Computed values

sodium zinc arsenide NaZn4As3 (No. 166), conduction-band electrons by HSE06 + SOC → Seebeck coefficient S at T = 900 K and doping concentration 1e+18 cm⁻³ -369 μV K⁻¹, Seebeck coefficient S at T = 900 K and doping concentration 1e+19 cm⁻³ -446 μV K⁻¹, Seebeck coefficient S at T = 900 K and doping concentration 1e+20 cm⁻³ -262 μV K⁻¹, Seebeck coefficient S at T = 900 K and doping concentration 1e+21 cm⁻³ -84 μV K⁻¹
Na2PdSeS (Cmc21) by r2SCAN shifted to the HSE06 gap → refractive index n along [100] at λ = 589 nm 3.42, refractive index nb at 589 nm 2.47, refractive index for 589 nm light polarised parallel to the c-axis 2.82